Computed values

crystal; symmetry; case; method; maximum distance from P to its first-shell neighbors [Å]; lattice strain perpendicular to the (001) planes [%]
ordered AlP0.5As0.25Sb0.25; Amm2; (001) biaxial strain, ε = -0.75%; r²SCAN; 2.437; 0.707